crystal; space group; system; theory; remark; result; experimental value
CuFeBi; P4/nmm; ε_[001] = +0.8%, uniaxial; PBEsol+DMFT; -; calculated band gap 0.00 eV; -
CaMgCoF6; P-31c; calculated at 300 K; r²SCAN+U; -; "lattice thermal conductivity within one 100 nm grain (a) 5.0 W/(m K); lattice thermal conductivity within one 100 nm grain (b) 5.0 W/(m K); lattice thermal conductivity within one 100 nm grain (c) 3.6 W/(m K)"; -
Zr3Ag4; I4/mmm; -; r2SCAN; -; net magnetic moment 0.00 μB per atom; -
La2YCu3O6; C2/m; -; PBEsol+U; doubtful; mean electron effective mass 0.80 electron masses; -
Co3Ge; Pm-3m; -; PBEsol; without LO-TO splitting; highest zone-center phonon frequency 282 cm⁻¹; -
adolfpateraite (KUO2(SO4)(OH)·H2O); -; -; r2SCAN; -; "field gradient Vzz (S) 2.05 ×10²¹ V/m²; field gradient's asymmetry (S) 0.95; quadrupole coupling size (S) 3.44 MHz; highest NQR line (S) 1.96 MHz"; -
layered lithium cobalt dioxide; R-3m; -; r²SCAN, Reuss's bound, as under hydrostatic pressure; -; bulk modulus 158 GPa; bulk modulus = 149 GPa
columbium; Pm-3n; -; r2SCAN; -; formation energy 0.10 eV per atom; -
Ba4Bi2O; I4mm; -; perturbation theory (r²SCAN); -; electronic permittivity, as AMSET was given it 8.8; -
YMnFeO5; Pbam; -; r²SCAN+U; -; "site moments (Mn) -2.53 μB; site moments (Fe) 3.83 μB"; -
CsRb3I4; Cmmm; -; HSE06; -; "calculated least direct gap 4.91 eV; calculated band gap with spin-orbit coupling 4.57 eV; calculated least direct gap with spin-orbit coupling 4.57 eV"; -
stannic sulfite; P2_1/c; mobile electrons; HSE06 + spin-orbit coupling; -; "Seebeck coefficient at 600 K (doping 1e+18 per cm³) -632 μV/K; Seebeck coefficient at 600 K (doping 1e+19 per cm³) -434 μV/K; Seebeck coefficient at 600 K (doping 1e+20 per cm³) -242 μV/K; Seebeck coefficient at 600 K (doping 1e+21 per cm³) -86 μV/K"; -
RbPbPS4; P212121; -; r²SCAN and r²SCAN+rVV10; -; static dielectric constant 16.8; -
Y6BiSb2As3; C2/m; -; r²SCAN+rVV10; -; calculated band gap with spin-orbit coupling 0.00 eV; -
Rb2BaCd2Se2S2; Cm; -; r2SCAN; -; formation energy -1.36 eV per atom; -
indium metaphosphate; Cc; -; r2SCAN; -; "elastic constant (C11) 114 GPa; elastic constant (C12) 37.0 GPa; elastic constant (C13) 19.7 GPa; elastic constant (C22) 107 GPa; elastic constant (C23) 32.7 GPa; elastic constant (C33) 70.8 GPa"; -
SrGe4O9; P321; -; r2SCAN; -; "mean linear thermal expansion (100 K) 3.3 ppm/K; mean linear thermal expansion (200 K) 4.9 ppm/K; mean linear thermal expansion (300 K) 6.1 ppm/K; mean linear thermal expansion (400 K) 6.8 ppm/K; mean linear thermal expansion (500 K) 7.2 ppm/K; mean linear thermal expansion (700 K) 7.6 ppm/K"; -
Ba3CrO5; I4/mcm; -; PBEsol+U; has imaginary modes; "electronic permittivity 4.68; refractive index 2.16; birefringence 0.085; reflectance below the gap 0.135; electronic polarisability 19.8 Å³ per formula unit; highest polar longitudinal frequency 741 cm-1"; -
Ti2TaSn; Cmcm; -; r2SCAN; -; formation energy -0.30 eV per atom; -
Be/SiGe(110) contact; -; -; r2SCAN; -; interface energy 1.62 J/m²; -
La4AuAsTe2; P2/m; -; r²SCAN+rVV10; -; states at the Fermi level 0.72 per eV per atom; -
CuGaSe2(110) (I-42d) covered by ZnGeAs2(110) (I-42d); -; -; r²SCAN+rVV10; not checked against measurements; "valence offset (film less substrate) 0.09 eV; conduction offset (film less substrate) 0.11 eV"; -
BaFeTe3; P2_1/c; -; r2SCAN; -; formation energy -0.81 eV per atom; -
Ga2SSe2; Imm2; -; HSE06; -; "calculated widest gap near the Fermi level 2.373 eV; calculated gap between filled and empty levels 2.373 eV"; -
Cu2GaBS4; I-4; calculated at 300 K; r2SCAN; -; "median free path (heat carriers) 120 nm; median speed (heat carriers) 3.0 km/s; median lifetime (heat carriers) 31 ps"; -
KCdAs; P4/nmm; -; r²SCAN + spin-orbit coupling; -; "valence spin splitting 0.00 meV; valence spin splitting coefficient α 0.00 eV Å; conduction spin splitting 0.00 meV; conduction spin splitting coefficient α 0.00 eV Å"; -
MgTiIrPt; F-43m; -; r2SCAN; -; states at the Fermi level 0.64 per eV per atom; -
Sc3VC4; Immm; -; r2SCAN; -; resistivity times mean free path along worst axis 46.9 ×10⁻¹⁶ Ω m²; -
In2CrBr8; C2/m; -; r²SCAN+U+rVV10; -; distance to the next valence band of its spin 0.83 eV; -
Sr2Rh3PdGa4; P-4m2; -; r2SCAN; -; "mean Bader charge (Sr) 1.40 e; mean Bader charge (Rh) -1.01 e; mean Bader charge (Pd) -0.70 e; mean Bader charge (Ga) 0.23 e"; -
Fe2AlO4; P4_122; -; r²SCAN+U; -; volume 10.3 Å³ per atom; -
Sc2ZrIr9; P4/mmm; -; r2SCAN; -; volume 15.2 Å³ per atom; -